We ran DFT-PBEsol on tetragonal Sn4ZnPt3La2 (P-4m2, no. 115) and found that its unit cell volume (Z = 1) is 222.6 Å³. When orthorhombic VZrF6 (Imma, no. 74) is calculated with r2SCAN+U, the unit cell volume (Z = 4) is 673.3 Å³. We ran PET-MAD-S 1.6 (machine-learned potential) on tetragonal W5NbTa2 (I4/mmm, no. 139) and found that its unit cell volume is 266.4 Å³ and its number of atoms in the cell is 16. We ran DFT (r2SCAN) on tetragonal Au3PtMg2 (P4/mmm, no. 123) and found that its unit cell volume is 100.7 Å³ and its number of formula units Z is 1. We ran SevenNet-0 (machine-learned potential) on tetragonal GaYH4F2 (I4/mmm, no. 139) and found that its unit cell volume (Z = 2) is 246.6 Å³. We ran rev-vdW-DF2 on SnS2 (R-3m) and found that its unit cell volume (hexagonal axes, Z = 3) is 211.3 Å³ and its volume per atom is 23.48 Å³. We ran DFT (r2SCAN) on tetragonal Pd4Ca2P3 (I-4m2, no. 119) and found that its unit cell volume is 322.4 Å³ and its number of atoms in the cell is 18. We ran DFT (r2SCAN) on tetragonal RhFeTa4 (P4/mcc, no. 124) and found that its unit cell volume is 195.6 Å³ and its number of formula units Z is 2.